First-principles data

- AuMn$_{2}$Zr$_{3}$ (P4/mmm): r2SCAN + spin-orbit coupling magnetic hardness parameter 1.58, bound on the energy product 46 kJ/m³, spin magnetisation 0.48 T
- Y6CoCu5 (Immm): PBEsol formation energy -0.20 eV/atom
- UPbNa$_{2}$Cl$_{8}$ (P2/m): r2SCAN+U mean Bader charge (Na) 0.89 e, mean Bader charge (Pb) 1.36 e, mean Bader charge (U) 2.46 e, mean Bader charge (Cl) -0.70 e
- TaAgF$_{6}$ (R-3), conduction electrons: r2SCAN + spin-orbit coupling (remark: The electrons are so heavy that they may hop rather than move in bands, which the calculation assumes) Seebeck coefficient at 300 K (doping 1e+18 per cm³) -761 μV/K, Seebeck coefficient at 300 K (doping 1e+19 per cm³) -563 μV/K, Seebeck coefficient at 300 K (doping 1e+20 per cm³) -365 μV/K, Seebeck coefficient at 300 K (doping 1e+21 per cm³) -174 μV/K
- PdAgP$_{2}$O$_{7}$ (C2): r2SCAN elastic constant (C44) 67.8 GPa, elastic constant (C55) 55.5 GPa, elastic constant (C66) 30.9 GPa, elastic constant (C15) -1.4 GPa, elastic constant (C25) 37.8 GPa, elastic constant (C35) 26.1 GPa
- VCrMgS$_{4}$ (Imma): r2SCAN site moments (Cr) 2.82 μB, site moments (V) 1.76 μB
- SnRh$_{2}$Ba$_{2}$Si (P4mm): r2SCAN+rVV10 net spin moment (with spin-orbit coupling) 0.81 μB per formula unit
- CdLi$_{2}$SiTe$_{4}$ (I-42m), ε_[001] = -0.75%, uniaxial: LDA theoretical smallest direct gap 1.149 eV
- AuLa$_{3}$N (Ima2): r2SCAN+rVV10 field gradient Vzz (N) -0.71 ×10²¹ V/m², field gradient's asymmetry (N) 0.98, quadrupole coupling size (N) 0.352 MHz, highest NQR line (N) 0.350 MHz
- AlN: r2SCAN formation energy -1.63 eV/atom [experimental value: formation enthalpy -76.47 kcal/mol (single crystal, 298.15 K, direct nitridation calorimetry)]
- Bi$_{2}$YLi$_{3}$ (P-3m1): r2SCAN states at Fermi level with spin-orbit coupling 0.07 per eV per atom
- BaSrAuAs (F-43m): r2SCAN (remark: signs depend on the cell's orientation) second-harmonic coefficient (d14) -41.3 pm/V
- Ni$_{2}$CaTeO$_{6}$ (R3), 600 K: r2SCAN+U cubic forces at classical thermal displacements percent of harmonic 20, four phonon percent of heat carrying phonons scattering 6, tunnelling percent of conductivity 12
- (001)-oriented Ga$_{2}$NiCa surface (Cmcm), top layer Ga, then CaNi: r2SCAN outer atoms move out from slab middle (Ga) -0.15 Å
- GaZnLa (P6$_{3}$/mmc): r2SCAN permittivity at 633 nm (ε1) 0.31, permittivity at 633 nm (ε2) 16
- amorphous HfSiO$_{4}$, lead substitutional on hafnium, site-to-site average: HSE06 (remark: this method failed its lab check; a learned potential made the glass; the carrier often lies away from the defect) transition level above valence band (+1/0) 0.73 eV, transition level below conduction band (+1/0) 5.21 eV